| Crystal | Symmetry | Theory | Result |
|---|---|---|---|
| Sr(SCN)2 | C2/c | DFT-HSE06 | high-frequency relative permittivity 3.18; index of refraction 1.78; optical birefringence 0.295; optical reflectivity at photon energies below Eg 0.079; electronic polarizability αe 13.5 Å³ per formula unit |
| AgSc(SeO4)2 | C2/m | DFT-r2SCAN | high-frequency relative permittivity 3.23; ionic contribution to the dielectric constant 6.34; index of refraction 1.80; optical birefringence 0.058; optical reflectivity at photon energies below Eg 0.081; electronic polarizability αe 17.9 Å³ per formula unit |
| BaAu2P4 | Fddd | DFT-r2SCAN | high-frequency relative permittivity 11.3; ionic contribution to the dielectric constant 8.39; index of refraction 3.37; optical birefringence 0.738; optical reflectivity at photon energies below Eg 0.294; electronic polarizability αe 30.2 Å³ per formula unit |
| SmOCl | P4/nmm | DFT-r2SCAN | high-frequency relative permittivity 4.06; ionic contribution to the dielectric constant 10.0; index of refraction 2.02; optical birefringence 0.063; optical reflectivity at photon energies below Eg 0.113; electronic polarizability αe 6.46 Å³ per formula unit |